{"compound": "monoclinic TbKRb2F6", "space_group": "P2_1/c", "method": "r²SCAN", "electron mass (along b) [m_e]": 0.55, "electron mass (across that direction) [m_e]": 0.54}
{"compound": "rhombohedral PuCa3O6", "space_group": "R-3", "method": "r²SCAN", "electron mass (in the ab plane) [m_e]": 41}
{"compound": "rhombohedral LaHIBr", "space_group": "R3m", "method": "r2SCAN+rVV10", "electron mass (in the ab plane) [m_e]": 1.6, "electron mass (along c) [m_e]": 12}
{"compound": "triclinic MnBe2RbCl8", "space_group": "P-1", "method": "r2SCAN+U+rVV10", "electron mass (at 10° from [111]) [m_e]": 1.2, "electron mass (at 11° from [10−1]) [m_e]": 2.0, "electron mass (at 22° from the normal to the ac plane) [m_e]": 6.2}
{"compound": "monoclinic C10H15NO3", "space_group": "P2_1", "method": "r2SCAN+rVV10", "electron mass (along b) [m_e]": 2.1}
{"compound": "orthorhombic CH5N3", "space_group": "P2_12_12_1", "method": "r2SCAN+rVV10", "electron mass (along c) [m_e]": 0.65, "electron mass (along a) [m_e]": 1.0, "electron mass (along b) [m_e]": 1.8}
{"compound": "Zn2TeSe", "space_group": "I-42d", "method": "r2SCAN+rVV10", "electron mass (in the ab plane) [m_e]": 0.13, "electron mass (along c) [m_e]": 0.12}
{"compound": "monoclinic C16H21BrO", "space_group": "P2_1", "method": "r2SCAN+rVV10", "electron mass (along b) [m_e]": 8.3, "electron mass (at 15° from [10−1]) [m_e]": 24}